Calculated properties

Task: estimate the HSE result for Ir on Si's site in amorphous Si2N2O (mean over sites) (remark: this method missed its lab check in oxides; a learned potential made the glass).
Answer: +1 → 0 charge transition level above the valence band top, atoms fixed in the relaxed structure of charge state +1 1.90 eV, vertical charge transition level below the CBM, charge +1 to 0 2.78 eV, 0 → -1 charge transition level above the valence band top, atoms fixed in the relaxed structure of charge state 0 3.00 eV, vertical charge transition level below the CBM, charge 0 to -1 1.69 eV, -1 → 0 charge transition level above the valence band top, atoms fixed in the relaxed structure of charge state -1 1.07 eV and vertical charge transition level below the CBM, charge -1 to 0 3.61 eV